DFT results

Compound; Symmetry; System; Theory; Remark; Result
CuTaNbTe4; Pm; -; r2SCAN; -; "average QTAIM charge of Cu 0.21 e; average QTAIM charge of Ta 1.16 e; average QTAIM charge of Nb 1.07 e; average QTAIM charge of Te -0.61 e"
TlScS2; P63/mmc; holes; r2SCAN+SOC; The undoped crystal's own electrons and holes change the coefficient by 10 μV/K or more up to 10¹⁸ per cm³ at 900 K, and the second set's often at heavier doping and lower temperature too. Those values hang on the gap, and on giving electrons and holes the same relaxation time. r2SCAN usually makes a gap too narrow. HSE06 gives these bands a gap of 1.27 eV; "Seebeck coefficient α for a doping density of 1e+18/cm³ at 300 K 394 μV K⁻¹; Seebeck coefficient α for a doping density of 1e+19/cm³ at 300 K 204 μV K⁻¹; Seebeck coefficient α for a doping density of 1e+20/cm³ at 300 K 63 μV K⁻¹"
NbCoSn; F-43m; temp. 600 K; r2SCAN; -; "frequency below which phonons contribute 50% of κ_L 97 cm⁻¹; frequency below which phonons contribute 90% of κ_L 195 cm⁻¹"
CsCuAlF6; Pnma; -; r2SCAN; -; "formation energy relative to the convex hull 0.0 meV/atom; cohesive energy E_c 4.57 eV atom⁻¹; ρ 4.41 g cm⁻³"
Ba3NF3; P2_1/m; -; r2SCAN+SOC; The undoped crystal's own electrons and holes change the coefficient by 10 μV/K or more up to 10¹⁸ per cm³ at 900 K, and the second set's often at heavier doping and lower temperature too. Those values hang on the gap, and on giving electrons and holes the same relaxation time. r2SCAN usually makes a gap too narrow. HSE06 gives these bands a gap of 2.27 eV; "relaxation-time-normalized electrical conductivity of the undoped crystal along its most conductive axis at 900 K 0.0017 ×10¹⁸ per Ω m s; undoped electrical conductivity over relaxation time along the second principal axis at 900 K 0.0017 ×10¹⁸ per Ω m s; undoped electrical conductivity normalised by relaxation time τ (third principal axis, 900 K) 0.00019 ×10¹⁸ per Ω m s"
Ti2PdAl; P4/mmm; -; r2SCAN; -; "G-modulus 48.2 GPa; elastic modulus (E) 129 GPa; Poisson's coefficient ν 0.34; ρ 6.04 g cm⁻³; K 138 GPa; Ranganathan–Ostoja-Starzewski anisotropy index 4.5"
KNa2CuO2; I4/mmm; -; HSE06; doubtful: it includes the strain energy of another functional's geometry; enthalpy of formation -1.10 eV atom⁻¹
InGaAsP; P-4m2; uniaxially strained by +0.75% along [001]; PBEsol; -; lowest optical phonon frequency at Γ (imaginary shown as negative) 48.14 cm⁻¹
YRh8P2; C2/m; -; r2SCAN; -; "unscreened Drude plasma frequency ħω_p 3.52 eV; lowest principal unscreened plasma frequency 2.45 eV; lowest bulk plasmon energy 19.02 eV; quasi-static Q_LSPR (−ε_1/ε_2) at 633 nm 0.42; solar absorptivity of the opaque material 31 %; luminous transmittance of a 10 nm thick film 17 %"
CrPd5As; P4/mmm; -; PET-OMat-S (machine-learned potential); "not the ground state; without LO-TO splitting"; highest-frequency Γ mode without LO–TO splitting 243 cm⁻¹
BaPd2GeSe4; I-42m; -; r2SCAN+rVV10; -; "unscreened Drude plasma frequency ħω_p 1.92 eV; lowest principal unscreened plasma frequency 1.65 eV; lowest bulk plasmon energy 14.44 eV; solar absorptivity of the opaque material 65 %; luminous transmittance of a 10 nm thick film 55 %; spectral width of the indefinite-permittivity range 0.00 eV"
MgPdInSb3; P21; -; r2SCAN+rVV10; -; "ρ 6.75 g cm⁻³; signed distance to the hull of all other phases (positive above) 167 meV/atom; cohesive energy E_c 3.11 eV atom⁻¹; density of states at the Fermi level 0.29 per eV per atom"
NaPd2Si2; I4/mmm; -; r2SCAN; -; net magnetization 0.00 Bohr magnetons per atom
AgRhS2; P21/m; -; r2SCAN; -; enthalpy of formation -0.47 eV atom⁻¹
Y2ScNi2Bi5; Pm; -; r2SCAN+rVV10; -; theoretical bandgap energy 0.00 eV
VCuSb; P4/nmm; -; r2SCAN; -; "imaginary part of the interband dielectric function at 0.5 eV 30; imaginary part of the interband dielectric function at 0.75 eV 26; imaginary part of the interband dielectric function at 1 eV 23; imaginary part of the interband dielectric function at 1.25 eV 16; imaginary part of the interband dielectric function at 1.5 eV 18; imaginary part of the interband dielectric function at 2 eV 18"
AsSe2; P2_1; -; rev-vdW-DF2; -; enthalpy of formation -0.06 eV atom⁻¹
NbCu2; I4/mmm; -; SevenNet-0 (machine-learned potential); -; lowest optical phonon frequency at Γ (imaginary shown as negative) 120.6 cm⁻¹
Cs4AuSe; I4_1/amd; -; r2SCAN; -; "Drude plasma energy ħΩ_p 1.17 eV; root-mean-square Fermi velocity 2.57 ×10⁵ m/s; electrical resistivity times electron MFP 99.0 ×10⁻¹⁶ Ω m²; minimum unscreened plasma frequency 0.72 eV; maximum plasma frequency 1.34 eV; resistivity–mean free path product along the best axis 77.8 ×10⁻¹⁶ Ω m²"
TiTa2Nb; F-43m; -; r2SCAN; -; bulk modulus B 162 GPa
In5AlP5Sb; Pmm2; -; B3LYP; -; theoretical bandgap energy 1.26 eV
RuMo2Se4; P-1; N_Se, lattice site 2i, frac. coords [0.37, 0.63, 0.27]; r2SCAN with HSE06 band edges; further charges may be stable; "number of unpaired electrons in the 0 charge state 1; number of unpaired electrons in the -1 charge state 0.00"
Zr4Ni3Pt; Pmm2; -; r2SCAN; -; "average QTAIM charge of Zr 1.54 e; average QTAIM charge of Ni -1.40 e; average QTAIM charge of Pt -1.97 e"
nickel in cobalt at 400 K; -; -; r2SCAN; -; "grain boundary segregation free energy -0.137 eV; E_seg,min -0.188 eV; volume change per dissolved impurity atom -0.640 Å³"